Simulation summary

According to HSE06, rhombohedral LaIr3 (No. 166) has a volume of the conventional unit cell (hexagonal axes) of 659.2 Å³ and a number of formula units Z of 9.
At the r2SCAN+rVV10 level, chalcopyrite AgInTe2 shows a volume of the conventional unit cell (16 atoms) of 535.2 Å³.
According to PET-OMat-S (machine-learned potential), orthorhombic Fe2Co3Ni3 (No. 47) has a volume of the conventional unit cell of 87.94 Å³, a number of formula units Z of 1 and a volume per atom of 10.99 Å³.
According to SevenNet-l3i5 (machine-learned potential), Ga4Al3P3Sb4 (R3m) has a volume of the conventional unit cell (hexagonal axes) of 1078 Å³ and a number of formula units Z of 3.
At the LDA level, monoclinic BaAl2O4 (No. 5) (remark: doubtful) shows a volume of the conventional unit cell of 401.7 Å³ and a number of formula units Z of 4.
At the PBEsol level, ZrTiSe4 (P-1) shows a volume of the conventional unit cell of 253.9 Å³ and a number of formula units Z of 2.
At the PBE level, orthorhombic Mg5ZnS6 (No. 65) shows a volume of the conventional unit cell (24 atoms) of 423.2 Å³.
At the r2SCAN+rVV10 level, Rb2MgSnTe4 (I-42m) shows a volume of the conventional unit cell (Z = 2) of 574.6 Å³.